Calculated properties

DFT (r2SCAN) gives Mg1 P3 Si1 Zn1 in Cc, #9 a net magnetic moment of 0.00 μB/formula unit.
DFT (LDA) gives Co2 Sc1 Ti1 in Cmmm, #65 a net magnetic moment of 0.00 μB/formula unit.
DFT (r2SCAN) predicts that Y2HfN3 in P-3m1 has a net magnetic moment of 0.00 μB/formula unit.
r²SCAN+U gives norbergite-type Fe3BO6 a net magnetic moment of 0.00 μB/formula unit.
DFT (PBE) predicts that Cr6 Ga6 Lu1 in P6/mmm, #191 has a net magnetic moment of 0.00 μB/formula unit.
r²SCAN+U gives Cl1 Fe1 Li1 Mo1 O4 in P21/m, #11 a net magnetic moment of 0.00 μB/formula unit.
DFT (r2SCAN) gives La2 Po3 Y1 in P-3m1, #164 a net magnetic moment of 0.00 μB/formula unit.
r²SCAN+rVV10 gives K3 O4 Sb1 in P-1, #2 a net magnetic moment of 0.00 μB/formula unit.
r²SCAN+U predicts that Cr1 Cs2 Na1 O4 in P21, #4 has a net magnetic moment of 1.00 μB/formula unit.
r²SCAN+rVV10 predicts that Ba1 P1 Rb1 in P63/mmc, #194 has a net magnetic moment of 0.00 μB/formula unit.
DFT (r2SCAN) gives Al1 Hg2 Pt5 Si7 in R3m, #160 a net magnetic moment of 0.00 μB/formula unit.
DFT (r2SCAN) gives Ge4 Pd4 Yb3 in Immm, #71 (remark: the magnetic order is undecided) a net magnetic moment of 0.61 μB/formula unit.
optB88-vdW gives Fe1 Mn3 Pt4 in P4/mmm, #123 (remark: not the ground state) a net magnetic moment of 16.38 μB/formula unit.
DFT (PBEsol) predicts that Sb1 Ti3 in Pm-3n, #223 has a net magnetic moment of 0.00 μB/formula unit.
r²SCAN+rVV10 predicts that Ga1 Ge1 Ni4 Si2 in Pm, #6 has a net magnetic moment of 0.00 μB/formula unit.
hybrid DFT (HSE06) predicts that Ag1 Cu1 Mg1 Si1 Te4 in I-4, #82 has a net magnetic moment of 0.00 μB/formula unit.
r²SCAN+U gives F6 Np1 Pb1 in Fm-3m, #225 a net magnetic moment of 3.00 μB/formula unit.
DFT (r2SCAN) gives D03 tricopper antimonide a net magnetic moment of 0.00 μB/formula unit.
DFT (r2SCAN) predicts that Ge1 Si31 Ti16 in C2, #5 has a net magnetic moment of 0.00 μB/formula unit.
DFT (r2SCAN) gives RbLi3Br4 in I-42m a net magnetic moment of 0.00 μB/formula unit.
DFT (PBEsol) predicts that L11 NiCu in R-3m, #166 (remark: doubtful) has a net magnetic moment of 0.10 μB/formula unit.
DFT (LDA) gives Fe1 Sc2 Sn2 Tl4 in I4/mmm, #139 a net magnetic moment of 0.00 μB/formula unit.
DFT (PBE) gives Co2 Ru1 Si1 in Fm-3m, #225 (remark: another spin order may be lower) a net magnetic moment of 4.11 μB/formula unit.
PBE0 gives skutterudite LaRu4P12 a net magnetic moment of 0.59 μB/formula unit.